Q: What does hybrid DFT (HSE06) give for ZrPtPdIn (space group F-43m)?
A: The minimum optical phonon frequency ω_min at the Γ point (imaginary modes negative) is 58.02 1/cm.

Q: What does hybrid DFT (HSE06) give for InRhSbO6 (space group P-31c)?
A: The magnitude of the largest Rh magnetic moment within atomic spheres is 0.59 μB.

Q: What does r2SCAN+rVV10 with HSE06 band edges give for In on Si's site in Li2In2SiSe6 (space group Cc)?
A: The photoluminescence linewidth at 300 K for recombination of a conduction-band electron with the defect in charge state 0 is 0.36 eV.

Task: estimate the DFT (r2SCAN) result for Mg5ZnIn2 (space group P63/mmc).
Answer: Zn 3d partial density of states at the Fermi level per eV per Zn atom 0.010, In 5s partial density of states at the Fermi level per eV per In atom 0.037 and In 5p partial density of states at the Fermi level per eV per In atom 0.45

Task: estimate the hybrid DFT (HSE06) result for hexagonal Ge2Bi2Te5 (space group P-3m1).
Answer: theoretical energy separation between the highest filled and lowest empty states 0.071 eV

Q: What does r2SCAN+rVV10 give for MnSbSe2I (space group C2/m) (temp. 300 K)?
A: The lattice thermal conductivity along the a axis within a single 100 nm grain is 0.65 W/(m K), the single-grain lattice thermal conductivity κl (b axis, 100 nm grain) is 1.4 W/(m K) and the single-grain lattice thermal conductivity κl (c axis, 100 nm grain) is 0.63 W/(m K).

Q: What does DFT (r2SCAN) give for YNi4Sn2 (space group I4/mcm)?
A: The Y 4d partial density of states at the Fermi level per eV per Y atom is 0.72, the Ni 3d partial density of states at the Fermi level per eV per Ni atom is 0.56, the Sn 5s partial density of states at the Fermi level per eV per Sn atom is 0.039 and the Sn 5p partial density of states at the Fermi level per eV per Sn atom is 0.34.

Task: estimate the hybrid DFT (HSE06) result for strontium thioaluminate (space group I422).
Answer: theoretical Eg^dir 5.01 eV and theoretical fundamental gap including spin–orbit effects 4.95 eV

Q: What does r2SCAN+rVV10 give for CrNb3Te6 (space group P6322)?
A: The theoretical bandgap energy is 0.00 eV.

Task: estimate the r2SCAN + spin-orbit coupling result for free carriers (electrons) in Cs4Sb2O5 (space group Cm).
Answer: S at carrier concentration 1e+18 cm⁻³ and T = 900 K -758 uV/K, S at carrier concentration 1e+19 cm⁻³ and T = 900 K -559 uV/K, S at carrier concentration 1e+20 cm⁻³ and T = 900 K -362 uV/K and S at carrier concentration 1e+21 cm⁻³ and T = 900 K -171 uV/K

Task: estimate the DFT (r2SCAN) result for FePtNi2 (space group I-4m2).
Answer: ΔHf -0.21 eV per atom

Task: estimate the DFT (r2SCAN) result for TiIn2 (space group P6/mmm).
Answer: transport spin polarisation Pt (negative for minority spin) -52 %, smallest principal value of the plasma frequency tensor 3.71 eV, largest principal value of the plasma frequency tensor 4.85 eV, ρλ product 15.9 10⁻¹⁶ Ω m², product of bulk resistivity and mean free path along the most favourable axis 11.6 10⁻¹⁶ Ω m² and resistivity times electron mean free path along the axis where the product is largest 19.6 10⁻¹⁶ Ω m²

Task: estimate the r2SCAN with HSE06 band edges result for Mg substituting for Cu in copper silver sulfide (space group Pnma) (under the most favorable growth conditions for the defect) (remark: further charges may be stable).
Answer: defect formation energy at the valence band maximum (q = +1) 0.94 eV and defect formation energy at the valence band maximum (q = -1) 3.11 eV

Task: estimate the DFT (r2SCAN) result for Sr2Pd3Sn4 (space group Fmmm).
Answer: Fermi-level density of states g(EF) in the presence of SOC 0.48 per eV per atom

Q: What does DFT (r2SCAN) give for Cm3ReN6 (space group Cmc21)?
A: The theoretical bandgap energy is 0.00 eV.

Q: What does DFT (r2SCAN) give for Ca3Ga2Ge2 (space group C2/m)?
A: The L* (CIELAB colour) is 72, the CIELAB red-green coordinate a* is 6, the b* (CIELAB color) is -3 and the CIE 1976 a,b chroma is 6.

Q: What does an optimally tuned hybrid (PBE-based, with a spin-orbit correction) give for CsMgI3 (space group P63/mmc)?
A: The excess of the minimum direct energy gap over Eg as predicted by the optimally tuned hybrid is 0.03 eV.

Task: estimate the hybrid DFT (HSE06) result for In substituting for Sn paired with Zn substituting for Sn in rutile tin(IV) oxide (space group P42/mnm).
Answer: E(2−/3−) - E_VBM 1.93 eV and E_CBM - E(2−/3−) 0.91 eV

Q: What does DFT (r2SCAN) give for Ta3NbMo8 (space group Immm)?
A: The shear elastic modulus is 113 GPa, the elastic modulus (E) is 295 GPa, the Poisson coefficient is 0.30, the density ρ is 11.9 g/cc, the hydrostatic bulk modulus is 250 GPa and the AU is 0.20.

Task: estimate the hybrid DFT (HSE06) result for migration of the B interstitial in gallium(III) antimonide (space group F-43m) (zinc-blende, singly positive).
Answer: energy barrier for three-dimensional migration 0.90 eV

Q: What does r2SCAN + spin-orbit coupling give for hole carriers in BiCu2AlSe4 (space group I-42m) (remark: The undoped crystal's own electrons and holes change the coefficient by 10 μV/K or more up to 10¹⁹ per cm³ at 300 K, up to 10²⁰ at 600 K and up to 10²⁰ at 900 K, and the second set's often at heavier doping and lower temperature too. Those values hang on the gap, and on giving electrons and holes the same relaxation time. r2SCAN usually makes a gap too narrow. HSE06 gives these bands a gap of 0.38 eV)?
A: The S at carrier concentration 1e+18 cm⁻³ and T = 300 K is 148 uV/K, the S at carrier concentration 1e+19 cm⁻³ and T = 300 K is 313 uV/K, the S at carrier concentration 1e+20 cm⁻³ and T = 300 K is 201 uV/K and the S at carrier concentration 1e+21 cm⁻³ and T = 300 K is 63 uV/K.

Task: estimate the r2SCAN+U result for NiSeO2 (space group P1).
Answer: me* 4.30 m_0

Task: estimate the r2SCAN+rVV10 result for CdCl2 (space group R-3m).
Answer: √⟨u²⟩ per Cartesian component for Cd at 298 K 0.143 angstrom and √⟨u²⟩ per Cartesian component for Cl at 298 K 0.136 angstrom

Task: estimate the PET-MAD-S 1.6 (machine-learned potential) result for Cs2AgRhF6 (space group Fm-3m).
Answer: modulus of rigidity (Hill average) 14.88 GPa, VRH-averaged elastic modulus E 40.82 GPa, elastic constant C11 68.62 GPa, elastic constant C12 45.06 GPa, elastic constant C44 17.40 GPa and ν_VRH 0.371